Computed values

Task: estimate the HSE06 result for C12H12N4 [P21/c].
Answer: computed min. direct gap 3.75 eV and computed E$_{g}$ (with SOC) 3.75 eV

Q: What does PBEsol+D3 give for tetragonal Cu$_{4}$S$_{3}$O [I-42m] (at p = 5 GPa)?
A: The mean density of states in a window of roughly ±0.2 eV centred on E$_{F}$ is 0.412 states/eV per atom.

Task: estimate the r2SCAN result for triclinic Cu$_{7}$O$_{20}$Te$_{2}$S$_{2}$ [P-1].
Answer: mean atoms-in-molecules (AIM) charge on Cu 1.35 e, mean atoms-in-molecules (AIM) charge on Te 2.44 e, mean atoms-in-molecules (AIM) charge on S 4.08 e and mean atoms-in-molecules (AIM) charge on O -1.12 e

Q: What does LAK give for tetragonal Ir$_{2}$MoMg [P4/mmm]?
A: The mean density of states in a window of roughly ±0.2 eV centred on E$_{F}$ is 0.515 states/eV per atom and the average Fermi velocity is 6.410 10⁵ m/s.

Task: estimate the a learned potential result for Si$_{0.82}$Sr$_{0.12}$Mg$_{0.06}$O$_{x}$ glass.
Answer: dens. 2.511 g/cc, number density of atoms 66.507 atoms/nm³ and cation coordination number (average) 4.340

Task: estimate the r2SCAN result for orthorhombic AgLaBaS$_{3}$ [Cmcm] (uniaxially strained by +3% along [001]).
Answer: wavenumber of the lowest-lying optical phonon at the Brillouin zone centre (negative if imaginary) 47.59 cm^-1

Task: estimate the PBEsol result for Zr5MoN6 [P-3m1].
Answer: computed E$_{gap}$ 0.00 eV

Task: estimate the r2SCAN result for rhombohedral MgYSe$_{2}$ [R3m].
Answer: 450 nm reflectance 20 %, 550 nm reflectance 30 %, 633 nm reflectance 29 % and 650 nm reflectance 29 %